{"formula": "orthorhombic CdBeTe2", "sg": "No. 31", "xc": "r2SCAN+SOC", "thermopower S (undoped, T = 900 K) [μV K⁻¹]": -206}
{"formula": "monoclinic La8Ru3Rh2", "sg": "No. 12", "xc": "DFT-r2SCAN", "density [g/cm^3]": 6.91}
{"formula": "trigonal Pb2H2O2ClBr", "sg": "No. 156", "xc": "TASK", "remark": "doubtful", "average electron effective mass [m₀]": 0.60}
{"formula": "Ba6PtAg", "sg": "P-31c", "xc": "DFT-r2SCAN", "average volume per atom [Å^3/atom]": 53.1}
{"formula": "triclinic Ag3Mn(PO4)2", "sg": "No. 2", "xc": "r2SCAN+U shifted to the HSE06 gap", "refractive index at 589 nm at 55° to the c axis": 1.94, "index of refraction at 589 nm along a principal axis tilted 21° from a": 2.11, "refractive index at 589 nm at 36° to the c axis": 2.13}
{"formula": "CaMgSe2", "sg": "R-3m", "case": "interstitial H, in the growth that favours it most", "xc": "r2SCAN with HSE06 band edges", "midgap formation energy [eV]": 2.34}
{"formula": "rhombohedral Hf2WCr3", "sg": "No. 166", "xc": "DFT-r2SCAN", "saturation magnetic polarisation Js [T]": 0.003, "spin polarization at EF [%]": 0.0}
{"formula": "melt-quenched amorphous SiO2–TiO2–B2O3 (67 mol% SiO2, 26.6 mol% TiO2, 6.4 mol% B2O3)", "xc": "r2SCAN+rVV10", "remark": "a learned potential made the glass", "mean Born effective charge of boron [e]": 2.32, "mean Born effective charge of oxygen [e]": -1.77, "mean Born effective charge of silicon [e]": 3.43, "mean Born effective charge of titanium [e]": 3.90}
{"formula": "triclinic ZnGa7Al4", "sg": "No. 2", "xc": "DFT-r2SCAN", "elastic stiffness constant C24 [GPa]": 4.0, "elastic stiffness constant C25 [GPa]": 3.0, "elastic stiffness constant C26 [GPa]": -1.8, "elastic stiffness constant C34 [GPa]": -2.2, "elastic stiffness constant C35 [GPa]": 0.2, "elastic stiffness constant C36 [GPa]": 1.0}
{"formula": "ScAm(BO3)2", "sg": "R-3", "xc": "DFT-r2SCAN", "average electron effective mass [m₀]": 9.60}
{"formula": "trigonal Sc3SeS2", "sg": "No. 164", "xc": "DFT-r2SCAN", "ω_log (r2SCAN) [meV]": 15.3, "clean-limit London penetration depth (r2SCAN) [nm]": 54, "intrinsic coherence length ξ0 from r²SCAN [nm]": 59, "relative width of the superconducting gap distribution on the Fermi surface (r2SCAN functional) [%]": 49, "λep⟨(ħω)²⟩ with the r²SCAN functional [meV²]": 279}
{"formula": "trigonal InAlRuO6", "sg": "No. 163", "xc": "DFT-r2SCAN", "remark": "may be too low, without LO-TO splitting", "largest phonon frequency in the Brillouin zone [cm-1]": 740}
{"formula": "cubic Fr2RbTlBr6", "sg": "No. 225", "xc": "r2SCAN+rVV10", "m*_DOS (electrons) [m₀]": 0.45, "NC (300 K) [per cm³]": 7.6e+18, "energy difference between the first and second conduction bands [eV]": 2.89, "effective hole mass [m₀]": 2.9, "m*_DOS,h [m₀]": 9.8, "Nv at 300 K [per cm³]": 7.6e+20}
{"formula": "monoclinic BiHgO2Cl (100)", "sg": "No. 11", "xc": "r2SCAN+D4", "surface IP [eV]": 6.78}
{"formula": "orthorhombic Ca3Ga3Al2 (010)", "sg": "No. 63", "case": "2 Ca termination above 2 Ga", "xc": "DFT-r2SCAN", "directionally averaged tensile surface stress [N/m]": 0.7}
{"formula": "tetragonal Sc3TaRh12", "sg": "No. 123", "xc": "DFT-r2SCAN", "CIE L*": 83, "CIELAB red-green coordinate a*": 1, "b* coordinate in CIELAB colour space": 10, "CIELAB chroma": 10}
{"formula": "Sc2ZrRu3", "sg": "P-3m1", "xc": "DFT-r2SCAN", "electronic DOS at the Fermi energy [per eV per atom]": 0.53}
{"formula": "monoclinic Tl2GeCl4F2", "sg": "No. 12", "xc": "r2SCAN+rVV10 shifted to the HSE06 gap", "threshold energy for direct absorption of 1 per micrometer [eV]": 4.70, "calculated absorption threshold measured from the band-gap energy [eV]": 0.57, "threshold energy for direct absorption of 10 per micrometer [eV]": 4.79, "absorption coefficient at 589 nm from direct transitions [per μm]": 0.00, "maximum theoretical PV efficiency for a 0.5-micrometer-thick absorber (direct absorption only) [%]": 0.0}
{"formula": "rhombohedral Ni2InSnO6", "sg": "No. 146", "xc": "r2SCAN+U", "electronic DOS at the Fermi energy [per eV per atom]": 0.20}
{"formula": "MgMnSn", "sg": "Pnma", "xc": "DFT-r2SCAN", "electronic DOS at the Fermi energy [per eV per atom]": 0.062}
{"formula": "monoclinic K2Li2CdF6", "sg": "No. 12", "xc": "r2SCAN shifted to the HSE06 gap", "refractive index n (λ → ∞)": 1.40, "optical permittivity ε_opt": 1.97, "refractive index at a wavelength of 589 nm": 1.41, "optical birefringence (λ → ∞)": 0.018, "optical birefringence at 589 nm": 0.019, "Abbe number": 87}
{"formula": "orthorhombic Hg4MnSe2Te3", "sg": "No. 44", "xc": "PBEsol+DMFT", "remark": "not the ground state", "maximum long-time d-shell magnetic moment in the paramagnetic phase [Bohr magnetons]": 4.794, "largest instantaneous d-shell moment m_inst [Bohr magnetons]": 4.817}
{"formula": "tetragonal CaO2 (calcium peroxide)", "sg": "No. 139", "case": "(001) surface plane", "xc": "DFT-r2SCAN", "surface IP [eV]": 5.63}
{"formula": "FrCmSe2", "sg": "R-3m", "xc": "DFT-HSE06", "calculated Eg [eV]": 2.58}